Calculations on a C–Ga defect pair (C_{O}–Ga_{Si}) in quartz (silicon(IV) oxide) (P3_221) with hybrid DFT (HSE06) (remark: C_O–Ga_Si(-3) may not be converged; C_O–Ga_Si can rearrange into a lower defect) yield a total magnetization for charge state q = -3 of 0 Bohr magnetons. Calculations on CuMnVO4 (Cmcm) with r2SCAN+U shifted to the HSE06 gap yield a calculated onset–gap separation (E_onset − E_gap) of 0.10 eV, a direct-transition absorption onset at α = 10 × 10⁴ cm⁻¹ of 2.65 eV, an α_dir(589 nm) of 0.00 per μm and a theoretical maximum power conversion efficiency of a 0.5 μm thick solar cell from direct absorption of 11.5 %. With r2SCAN+U, we obtain for BiMn2O2(AsO4) (Pnma) a calculated lowest direct bandgap of 2.34 eV and a calculated fundamental gap including spin–orbit effects of 1.97 eV. With DFT (r2SCAN), we obtain for 4H-cadmium(II) telluride a calculated density of 5.66 g/cm^3, a formation energy with respect to competing phases of -335 meV per atom and a cohesive energy of 2.24 eV atom⁻¹. In experiments on CdTe (cubic, F-43m), the density is 5.87 g/cm³ (300 K). In experiments on CdTe (zincblende, F-43m), the cohesive energy is 2.08 eV per atom. Calculations on Co2SnAs (P2_1/c) with DFT (r2SCAN) yield a Co 3d orbital occupancy per atom of 8.0, a Co 3d-band center vs. EF (occupied states) of -1.95 eV, a Sn 5s orbital occupancy per atom of 1.5, a Sn 5s-band center vs. EF (occupied states) of -7.88 eV, a Sn 5p orbital occupancy per atom of 2.7 and a Sn 5p-band center vs. EF (occupied states) of -3.88 eV. With hybrid DFT (HSE06), we obtain for ordered Ga0.5Al0.5N (Pmmn) a calculated energy band gap of 3.5 eV. With r2SCAN+U, we obtain for Sr3Co2NbO9 (C2) a bulk modulus K of 141 GPa. With r2SCAN+rVV10, we obtain for Cd3TeS2 (Fdd2) a 1D u_rms(Cd) at 298 K of 0.145 angstrom, a 1D u_rms(Te) at 298 K of 0.132 angstrom and a 1D u_rms(S) at 298 K of 0.125 angstrom. With DFT (r2SCAN), we obtain for the CaLaMgZn(1 0 1) surface (P4mm) (La-terminated, with Zn beneath and, on the other side, Mg-terminated, with Ca beneath) an average surface energy of 0.87 J m⁻² and a mean tensile surface stress averaged over in-plane directions of 0.4 N/m. Calculations on Cu2ZnSiTe2S2 (C2) with DFT (r2SCAN) (remark: signs depend on the cell's orientation) yield a piezoelectric modulus e34 of 0.00 C/m2 and a piezoelectric modulus e36 of 0.00 C/m2. With r2SCAN+rVV10, we obtain for Cs2CuNbSe4 (Fddd) an absolute value of the nuclear quadrupole coupling constant of copper of 6.37 MHz, a position of the highest-frequency peak in the copper NQR spectrum of 3.27 MHz, a Vzz at the Nb nucleus of -3.75 ×10²¹ V/m², a quadrupole asymmetry parameter for niobium of 0.37, an absolute value of the nuclear quadrupole coupling constant of niobium of 29.0 MHz and a position of the highest-frequency peak in the niobium NQR spectrum of 4.78 MHz. With r2SCAN+rVV10, we obtain for KSc5Se8 (C2/m) an atomic volume of 25 Å3/atom. Calculations on Ti6CuGa (P-6m2) with DFT (r2SCAN) yield an E_form of -0.2 eV atom⁻¹. With DFT (r2SCAN), we obtain for Li4NCl (R-3m) a 11 component of the elastic stiffness tensor in Voigt notation of 99.4 GPa, a 12 component of the elastic stiffness tensor in Voigt notation of 26.1 GPa, a 13 component of the elastic stiffness tensor in Voigt notation of 15.0 GPa, a 33 component of the elastic stiffness tensor in Voigt notation of 78.4 GPa, a 44 component of the elastic stiffness tensor in Voigt notation of 28.3 GPa and a 14 component of the elastic stiffness tensor in Voigt notation of -1.1 GPa. With r2SCAN+U and HSE06, we obtain for LaNiTeO6 (C2) (remark: signs depend on the cell's orientation) a piezoelectric strain constant d34 of 1.0 pC/N and a piezoelectric strain constant d36 of 3.2 pC/N. Calculations on RbLuMgTe3 (P2_1/m) with r2SCAN+rVV10 yield an atomic volume of 36 Å3/atom. Calculations on a C atom occupying a P lattice site (C_{P}) in Ag2Cd3P10 (R3m) (3a position (0, 0, 0.53), optimal growth conditions for forming this defect) with r2SCAN with HSE06 band edges yield a formation energy (charge +1, Fermi level at VBM) of 2.46 eV, a formation energy (charge 0, Fermi level at VBM) of 2.40 eV and a formation energy (charge -1, Fermi level at VBM) of 2.59 eV. Calculations on ZnGaSb2 (I-42d) with r2SCAN+rVV10 yield an average Bader volume of Zn of 18.9 Å3, an average Bader volume of Ga of 20.9 Å3 and an average Bader volume of Sb of 35.6 Å3. Calculations on Y3CoPt (P2_1/c) with DFT (r2SCAN) yield a magnetic moment per atom of 0.0 μB/atom. Calculations on YAg(CO3)2 (C2/c) with DFT (r2SCAN) yield an ε∞ of 3.12, an ε0 − ε∞ of 5.28, an optical index n of 1.77, a birefringence of 0.145, a reflectance in the transparent region below the gap of 0.077 and an electronic part of the polarisability (αel) of 12.2 Å³ per formula unit. Calculations on electron transport in ordered ZnSe0.2S0.8 (I-4m2) with r2SCAN + SOC yield a Seebeck coefficient (1e+18 cm⁻³ doping, 900 K) of -423 μV/K, a Seebeck coefficient (1e+19 cm⁻³ doping, 900 K) of -232 μV/K and a Seebeck coefficient (1e+20 cm⁻³ doping, 900 K) of -84 μV/K. Calculations on electron transport in BaNiC2 (Amm2) with HSE06 + SOC yield a Seebeck coefficient (1e+18 cm⁻³ doping, 600 K) of -711 μV/K, a Seebeck coefficient (1e+19 cm⁻³ doping, 600 K) of -531 μV/K, a Seebeck coefficient (1e+20 cm⁻³ doping, 600 K) of -334 μV/K and a Seebeck coefficient (1e+21 cm⁻³ doping, 600 K) of -147 μV/K. Calculations on 3R-molybdenum(IV) selenide (ε = +2% along [0001], all other strain components zero) with GFN1-xTB (tight binding) (remark: doubtful: it relaxed to a cell whose proportions differ from the given one's by over 8%) yield a hole conductivity effective mass (directional harmonic mean) of 1.599 m₀, a ΔE vs. the undeformed cell of 1.438 meV per atom and an applied uniaxial stress (σ > 0 for tension) of 1.046 GPa. Experiment gives MoSe2 (phase not stated) a hole mass of 0.75 m_e (monolayer, spin-resolved, heavier of two spin-split valence bands). With hybrid DFT (HSE06), we obtain for AlRhSe3 (Pnma) a calculated lowest direct bandgap of 2.17 eV and a calculated fundamental gap including spin–orbit effects of 2.09 eV.